First-principles data

* Ca2TeO5 (space group C2/c): r2SCAN electrons per atom (filled shells, Te 5s) 0.7, band centre from the valence band top (filled shells, Te 5s) -9.34 eV, electrons per atom (filled shells, Te 5p) 1.2, band centre from the valence band top (filled shells, Te 5p) -5.26 eV, electrons per atom (filled shells, O 2p) 5.2, band centre from the valence band top (filled shells, O 2p) -2.26 eV
* Rb2CoTe3O12 (space group P4332), neutral O vacancy, O-rich: r²SCAN+U formation energy 1.00 eV
* Bi2HgF12 (space group P-1): HSE06 calculated least direct gap 3.54 eV, calculated band gap with spin-orbit coupling 3.43 eV, calculated least direct gap with spin-orbit coupling 3.43 eV
* anti-rutile dititanium nitride, uniaxially strained by -0.75% along [110]: r²SCAN-L calculated band gap 0.00 eV
* Ca2RhIr3As4 (space group P-4m2): HSE06 calculated band gap 0.00 eV
* SrNi2P2 (space group I4/mmm), (103) surface, no spin: r2SCAN work function 3.79 eV
* SbTe2 (space group P-3m1): vdW-DF-cx volume 31.1 Å³ per atom
* lithium calcium manganese nitride (Li3CaMnN3) (space group R-3): r2SCAN bulk modulus 94 GPa
* cesium cadmium arsenide (CsCdAs) (space group P4/nmm): r2SCAN density 5.541 g/cm³, mean distance to the nearest neighbour 3.091 Å, lattice constant a 4.682 Å, lattice constant c 8.756 Å, mean distance from the Cs site to its 9 nearest neighbours 3.785 Å
* Sr2Co(OH)6 (space group P21/c): r²SCAN+U elastic constant (C44) 41.4 GPa, elastic constant (C55) 34.4 GPa, elastic constant (C66) 34.3 GPa, elastic constant (C15) -3.7 GPa, elastic constant (C25) -6.1 GPa, elastic constant (C35) -0.4 GPa
* TlAgUS3 (space group Cmcm): r²SCAN+rVV10 calculated band gap 0.38 eV
* PdGeTe3 (space group C2/m): r²SCAN+rVV10 bulk over shear modulus 1.80, longitudinal sound speed 2.63 km/s, transverse sound speed 1.48 km/s, mean sound speed 1.65 km/s, Debye temperature 158 K, minimum lattice thermal conductivity 0.32 W/(m K)
* Cu6NbVTe8 (space group P-42m), Mo on V's site: HSE06 (remark: further charges may be stable) transition level above valence band (+1/-1) 0.60 eV, transition level below conduction band (+1/-1) 0.75 eV
* Ta2Ir2AlSb (space group I-42d), 121Sb Mössbauer spectrum: r2SCAN isomer shift against InSb (Sb) 3.03 mm/s, quadrupole coupling (Sb) -0.49 mm/s, field gradient Vzz (Sb) 1.11 ×10²¹ V/m², field gradient's asymmetry (Sb) 0.00
* Pd4Pt7Cu intermetallic (space group P-3m1): r2SCAN spin polarisation at Fermi level -22 %
* strontium scandium gallium sulfide (Sr2ScGaS5) (space group Cmc21), Sr(Sc): r²SCAN with HSE06 band edges (remark: further charges may be stable) zero phonon line (electron capture at charge 0) 2.38 eV, relaxation energy (electron capture at charge 0) 0.58 eV, mean phonon energy (electron capture at charge 0) 23 meV, lower bound on the Huang Rhys factor (electron capture at charge 0) 25.6, classical barrier to nonradiative capture (electron capture at charge 0) 1.39 eV, emission peak if radiative (electron capture at charge 0) 1.80 eV